DFT results

| Crystal | Symmetry | Case | Theory | Remark | Result |
|---|---|---|---|---|---|
| Gd4GeO8 | Pnma | at 300 K | DFT (r2SCAN) | - | lattice thermal conductivity (a) 2.2 W/(m K); lattice thermal conductivity (b) 3.1 W/(m K); lattice thermal conductivity (c) 3.3 W/(m K) |
| CaAuZn2Al | Imm2, no. 44 | - | DFT (r2SCAN) | - | field gradient Vzz (Ca) 1.80 ×10²¹ V/m²; field gradient's asymmetry (Ca) 0.10; quadrupole coupling size (Ca) 1.78 MHz; highest NQR line (Ca) 0.380 MHz; field gradient Vzz (Al) -0.90 ×10²¹ V/m²; field gradient's asymmetry (Al) 0.09 |
| Ca4IrO6 | R-3c | at 300 K | DFT (r2SCAN) | - | median free path (heat carriers) 19 nm; median speed (heat carriers) 3.1 km/s; median lifetime (heat carriers) 4.4 ps |
| cubic perovskite AgZnF3 | - | - | hybrid DFT (HSE06) | - | electronic permittivity 2.64; refractive index 1.62; birefringence 0.000; reflectance below the gap 0.057; electronic polarisability 5.34 Å³ per formula unit |
| C16H16O2 | P21/c | - | r2SCAN+rVV10 | - | formation energy -0.1 eV per atom |
| amorphous gallium-oxygen (40 at.% Ga and 60 at.% O) | - | Ti substituting for Ga (Ti_Ga), averaged over sites | hybrid DFT (HSE06) | this method missed its lab check; a learned potential made the glass; only 1 of 6 sites gave a value | vertical level above valence band (charge -1 to 0) 1.90 eV; vertical level below conduction band (charge -1 to 0) 1.96 eV |
| Ba3Zr2O7 | I4/mmm | - | DFT (r2SCAN) | - | density 6.08 g/cm³; energy above competing phases -1 meV/atom; cohesive energy 6.59 eV/atom |
| beta-NbPd3 | Pmmn | - | DFT (r2SCAN) | - | bulk modulus 216 GPa |
| LuYO2(O2) | Cm, no. 8 | N substituting for O (N_O), position 2a, x/a = 0.59, y/b = 0, z/c = 0.78 | r2SCAN with HSE06 band edges | further charges may be stable | zero phonon line (electron capture at charge 0) 3.20 eV; relaxation energy (electron capture at charge 0) 1.10 eV; mean phonon energy (electron capture at charge 0) 81 meV; lower bound on the Huang Rhys factor (electron capture at charge 0) 13.6; classical barrier to nonradiative capture (electron capture at charge 0) 1.00 eV; emission peak if radiative (electron capture at charge 0) 2.10 eV |
| Re (0001) in contact with wolframite-structured MgWO4 (−111) | - | - | r2SCAN+rVV10 | this method failed a lab check: a work of adhesion's change between two substrates | work of separation 1.42 J/m²; work of adhesion (at most twice the metal's surface energy) 1.42 J/m²; contact angle 124 degrees |
| La12Co6Au | Im-3, no. 204 | - | DFT (r2SCAN) | - | magnetisation 0.017 T; spin polarisation at Fermi level -3 % |
| Ca3Zn4Ga2 | C2/m | - | DFT (r2SCAN) | - | interband ε2 (0.5 eV) 57; interband ε2 (0.75 eV) 62; interband ε2 (1 eV) 29; interband ε2 (1.25 eV) 25; interband ε2 (1.5 eV) 26; interband ε2 (2 eV) 13 |